DFT results

Q: What does r²SCAN + spin-orbit coupling give for BaCaSi in Pnma, No. 62 (remark: The undoped crystal's own electrons and holes change the coefficient by 10 μV/K or more up to 10¹⁹ per cm³ at 600 K and up to 10²⁰ at 900 K, and the second set's often at heavier doping and lower temperature too. Those values, of which some even have their sign reversed, hang on the gap, and on giving electrons and holes the same relaxation time. r2SCAN usually makes a gap too narrow. HSE06 gives these bands a gap of 0.68 eV)?
A: The electrical conductivity per relaxation time σ/τ of the undoped material at room temperature is 0.00033 ×10¹⁸ per Ω m s, the electrical conductivity per relaxation time σ/τ of the undoped material at 600 K is 0.068 ×10¹⁸ per Ω m s and the electrical conductivity per relaxation time σ/τ of the undoped material at 900 K is 0.51 ×10¹⁸ per Ω m s.

Task: estimate the r²SCAN+U result for CaMn2Si4O12 in P1.
Answer: band gap pressure coefficient -4.2 meV/GPa, computed slope of E_g versus the natural logarithm of volume 0.45 eV, computed dE_g^dir/d ln V 0.06 eV, log-log slope of magnetic moment versus volume 0.17 and bulk modulus of elasticity 107 GPa